## Ga$_{2}$Se$_{2}$S [Cc, #9]
r2SCAN meta-GGA results
stiffness matrix element C$_{11}$: 55.6 GPa
stiffness matrix element C$_{12}$: 15.0 GPa
stiffness matrix element C$_{13}$: 19.3 GPa
stiffness matrix element C$_{22}$: 48.0 GPa
stiffness matrix element C$_{23}$: 25.8 GPa
stiffness matrix element C$_{33}$: 101 GPa

## Mg$_{3}$Pd$_{2}$Zn$_{7}$ [R-3m, #166]
r2SCAN meta-GGA results
stiffness matrix element C$_{11}$: 142 GPa
stiffness matrix element C$_{12}$: 61.9 GPa
stiffness matrix element C$_{13}$: 52.6 GPa
stiffness matrix element C$_{33}$: 162 GPa
stiffness matrix element C$_{44}$: 42.0 GPa
stiffness matrix element C$_{14}$: 4.0 GPa

## manganese(III) oxide [C2/c, #15]
r2SCAN+U results
stiffness matrix element C$_{46}$: -1.5 GPa

## C15 CaNi$_{2}$ [Fd-3m, #227]
r2SCAN meta-GGA results
stiffness matrix element C$_{11}$: 148 GPa
stiffness matrix element C$_{12}$: 76.5 GPa
stiffness matrix element C$_{44}$: 51.1 GPa

## Sc$_{4}$Bi$_{2}$AsTe [P2/m, #10]
r2SCAN+rVV10 results
stiffness matrix element C$_{46}$: 17.6 GPa

## Ca$_{2}$ZrSnN$_{4}$ [P2/m, #10]
r2SCAN meta-GGA results
stiffness matrix element C$_{11}$: 294 GPa
stiffness matrix element C$_{12}$: 101 GPa
stiffness matrix element C$_{13}$: 74.1 GPa
stiffness matrix element C$_{22}$: 357 GPa
stiffness matrix element C$_{23}$: 71.7 GPa
stiffness matrix element C$_{33}$: 328 GPa

## Sr$_{2}$TaN$_{3}$ [C2/c, #15]
r2SCAN meta-GGA results
stiffness matrix element C$_{44}$: 40.4 GPa
stiffness matrix element C$_{55}$: 42.5 GPa
stiffness matrix element C$_{66}$: 29.7 GPa
stiffness matrix element C$_{15}$: -12.7 GPa
stiffness matrix element C$_{25}$: -14.6 GPa
stiffness matrix element C$_{35}$: 1.2 GPa

## MgPd$_{5}$In$_{2}$ [I4/mmm, #139]
r2SCAN meta-GGA results
remark: elastically unstable
stiffness matrix element C$_{11}$: 226 GPa
stiffness matrix element C$_{12}$: 55.3 GPa
stiffness matrix element C$_{13}$: 117 GPa
stiffness matrix element C$_{33}$: 192 GPa
stiffness matrix element C$_{44}$: 62.4 GPa
stiffness matrix element C$_{66}$: -7.4 GPa

## MnNbF$_{6}$ [P-1, #2]
r2SCAN+U results
stiffness matrix element C$_{45}$: 0.1 GPa
stiffness matrix element C$_{46}$: 0.2 GPa
stiffness matrix element C$_{56}$: -15.9 GPa

## BaCaCoO4 [P21/m]
r2SCAN+U results
stiffness matrix element C$_{46}$: -6.3 GPa

## CsC10 [Im-3]
r2SCAN meta-GGA results
stiffness matrix element C$_{11}$: 54.5 GPa
stiffness matrix element C$_{12}$: 18.2 GPa
stiffness matrix element C$_{44}$: 14.2 GPa

## Hf2PS2 [R-3m]
r2SCAN+rVV10 results
stiffness matrix element C$_{11}$: 178 GPa
stiffness matrix element C$_{12}$: 41.8 GPa
stiffness matrix element C$_{13}$: 16.4 GPa
stiffness matrix element C$_{33}$: 56.4 GPa
stiffness matrix element C$_{44}$: 15.1 GPa
stiffness matrix element C$_{14}$: -5.7 GPa

## MgV$_{2}$O$_{4}$ [P1, #1]
r2SCAN+U results
stiffness matrix element C$_{45}$: -0.8 GPa
stiffness matrix element C$_{46}$: 0.2 GPa
stiffness matrix element C$_{56}$: 19.9 GPa

## 2H-TaS2 [P63/mmc]
r2SCAN+rVV10 results
stiffness matrix element C$_{11}$: 214 GPa
stiffness matrix element C$_{12}$: 66.9 GPa
stiffness matrix element C$_{13}$: 7.8 GPa
stiffness matrix element C$_{33}$: 44.3 GPa
stiffness matrix element C$_{44}$: 13.5 GPa

## Ca$_{15}$NiIr$_{4}$O$_{24}$ [P2, #3]
r2SCAN+U results
stiffness matrix element C$_{11}$: 202 GPa
stiffness matrix element C$_{12}$: 89.2 GPa
stiffness matrix element C$_{13}$: 75.2 GPa
stiffness matrix element C$_{22}$: 158 GPa
stiffness matrix element C$_{23}$: 91.4 GPa
stiffness matrix element C$_{33}$: 229 GPa

## YAgMgTe3 [P21/m]
r2SCAN+rVV10 results
stiffness matrix element C$_{44}$: 18.9 GPa
stiffness matrix element C$_{55}$: 22.0 GPa
stiffness matrix element C$_{66}$: 30.8 GPa
stiffness matrix element C$_{15}$: -4.7 GPa
stiffness matrix element C$_{25}$: -2.6 GPa
stiffness matrix element C$_{35}$: -9.2 GPa